Computed values

## CrB-type niobium monoboride (111) surface
r²SCAN results
remark: on (111), with the saddle 0.31 eV below the gas
dissociative adsorption barrier of gas-phase NH₃ (r2SCAN): 0.00 eV